Calculated properties

crystal  space group  method  remark  result
FeGeOsO6  P312  r2SCAN+U  -  volume of the unit cell (Z = 1) 92.43 Å³; volume per atom 10.27 Å³
SrMgSn3  I-4m2  vdW-DF3-opt1  -  cell volume (10 atoms) 290.1 Å³
Nb3Cl8  P-3m1  PBE+D3(BJ)  -  unit cell volume (Z = 2) 474.9 Å³
MgZnPb2Br8  C2/m  LDA  -  volume of the conventional unit cell (24 atoms) 659.6 Å³; volume per atom 27.48 Å³
MoP  P6_3/mmc  HSE06  -  volume of the unit cell (4 atoms) 56.45 Å³; volume per atom 14.11 Å³
Pb2CuIn  P4/mmm  PBEsol  -  unit cell volume (Z = 1) 96.05 Å³
Sc2CrFe3  P63/mmc  r2SCAN  -  volume of the conventional unit cell 180.7 Å³; number of formula units Z 2; volume per atom 15.06 Å³
Ag2AuVSe4  P-42m  r2SCAN  doubtful: two programs disagree under PBEsol  volume of the conventional unit cell (8 atoms) 227.7 Å³; volume per atom 28.46 Å³
InSb  P4_2/mnm  SCAN+rVV10  -  volume of the conventional unit cell 291.3 Å³; number of formula units Z 4; volume per atom 36.41 Å³
La3Ru  Pnma  r2SCAN  -  volume of the conventional unit cell (16 atoms) 498.6 Å³
Cu3Ag  I4/mmm  HISS  -  unit cell volume (8 atoms) 107.8 Å³
Cr2AlNbSe6  R3  PET-OMat-S (machine-learned potential)  -  unit cell volume (hexagonal axes) 628.2 Å³; number of atoms in the cell 30; volume per atom 20.94 Å³